Calculated properties

zinc monoselenide [No. 36] / PBE+D3 / unit-cell volume: 186.5 Å³ / number of atoms in the cell: 8 / volume per atom: 23.31 Å³
TiCuAg₃Al [No. 38] / r²SCAN / volume of the unit cell (Z = 2): 187.5 Å³
Sr3Mn2WO9 [P63mc] / PBE+U / unit cell volume (30 atoms): 402.0 Å³
NaTcSi₂O₆ [No. 15] / r²SCAN / cell volume: 434.4 Å³ / number of formula units Z: 4
Hf₂ReMn₃ [No. 166] / optB86b-vdW / conventional cell volume (hexagonal axes): 265.1 Å³ / number of formula units Z: 3
zinc cobaltite [No. 82] / r2SCAN+U / conventional cell volume (14 atoms): 183.1 Å³
RbHO [No. 36] / r²SCAN / unit cell volume: 188.3 Å³ / number of formula units Z: 4
Rh₃NiGa₂ [No. 164] / PBEsol / volume of the unit cell (6 atoms): 77.77 Å³
Li₂Ga₂O₃Te [No. 5] / vdW-DF3-opt2 / unit cell volume (16 atoms): 275.9 Å³
LuAu₄ [No. 87] / PBEsol / unit-cell volume: 180.1 Å³ / number of formula units Z: 2
Sn₃STe₅ [No. 156] / vdW-DF / volume of the unit cell (Z = 1): 296.8 Å³
Ni₂CuC₂ [No. 164] / r2SCAN+rVV10 / unit-cell volume: 104.0 Å³ / number of atoms in the cell: 10
Cs2CrO4 [C2/m] / r²SCAN / volume of the unit cell (28 atoms): 604.5 Å³ / volume per atom: 21.59 Å³
hcp elemental iron [No. 194] / PBE / conventional cell volume: 20.39 Å³ / number of atoms in the cell: 2
Ti6C4P [Cmcm] / r²SCAN / volume of the conventional unit cell (44 atoms): 510.8 Å³
FeCoNi [No. 62] / HSE06 (remark: doubtful) / unit cell volume (Z = 4): 145.4 Å³